Computed values

β-MoTe2 by r2SCAN with spin–orbit coupling (remark: The undoped crystal's own electrons and holes change the coefficient by 10 μV/K or more up to 10²⁰ per cm³ at 300 K, up to 10²¹ at 600 K and up to 10²¹ at 900 K, and the second set's often at heavier doping and lower temperature too. Those values, of which some even have their sign reversed, hang on the overlap, and on giving electrons and holes the same relaxation time. r2SCAN can close a real gap. HSE06 gives these bands no gap) => undoped Seebeck coefficient (third, 300 K) 41 μV/K, undoped Seebeck coefficient (third, 600 K) 55 μV/K, undoped Seebeck coefficient (third, 900 K) 64 μV/K
orthorhombic TiIn2O5 (space group Pnma, orthorhombic), negative charge carriers (e⁻) by HSE06 with spin–orbit coupling => Seebeck coefficient at 300 K (doping 1e+18 per cm³) -347 μV/K, Seebeck coefficient at 300 K (doping 1e+19 per cm³) -162 μV/K, Seebeck coefficient at 300 K (doping 1e+20 per cm³) -48 μV/K
P42/mnm TiO2(100) on Fm-3m CaTe(100) by r2SCAN+rVV10 with HSE06 band edges => valence offset (film less substrate) -2.95 eV, conduction offset (film less substrate) -1.59 eV
monoclinic Mn5RbS8 (space group C2/m, monoclinic) by SevenNet-l3i5 (machine-learned potential) => shear modulus (Hill average) 20.77 GPa, Young's modulus (Hill average) 36.18 GPa, highest zone-centre vibration of the computed cell 320.9 cm⁻¹, Poisson's ratio (Hill average) -0.129, longitudinal speed of sound in a polycrystal 3.058 km/s, transverse speed of sound in a polycrystal 2.283 km/s
parabrandtite (Ca2Mn(AsO4)2·2H2O) by r2SCAN+U => volume 10.8 Å³ per atom
cubic SnCo4S8 (space group F-43m, cubic), at 600 K by r2SCAN meta-GGA => cubic forces at classical thermal displacements percent of harmonic 21, four phonon percent of heat carrying phonons scattering 5, tunnelling percent of conductivity 3
orthorhombic CuLa4LiO8 (space group Cmmm, orthorhombic) by r2SCAN shifted to the HSE06 gap => refractive index at long wavelengths 2.15, electronic permittivity 4.62, refractive index at 589 nm 2.22, birefringence at long wavelengths 0.095, birefringence at 589 nm 0.133, Abbe number 19
Ga5Lu3O12 garnet by HSE06 hybrid DFT => electronic permittivity 3.68, refractive index 1.92, birefringence 0.000, reflectance below the gap 0.099, electronic polarisability 25.4 Å³ per formula unit
rhombohedral VSrLi3N3 (space group R-3, rhombohedral) by r2SCAN shifted to the HSE06 gap => refractive index at 589 nm (across c) 2.46, refractive index at 589 nm (along c) 2.39
monoclinic V2CoAg2S6 (space group C2/m, monoclinic) by r2SCAN meta-GGA => mean spins with what they induce (V) 1.5 μB
Pb5SnS3Te3 (space group P3m1) by HSE06 hybrid DFT => lattice constant a 4.390 Å, lattice constant c 21.52 Å, density 7.556 g/cm³, mean distance to the nearest neighbour 3.081 Å, shortest distance from Sn to its first shell of neighbours 2.950 Å, longest distance from Sn to its first shell of neighbours 3.157 Å
orthorhombic NbZrO4F (space group P2221, orthorhombic) by r2SCAN meta-GGA => rms displacement along one axis at 298 K (Zr) 0.066 Å, rms displacement along one axis at 298 K (Nb) 0.064 Å, rms displacement along one axis at 298 K (O) 0.098 Å, rms displacement along one axis at 298 K (F) 0.116 Å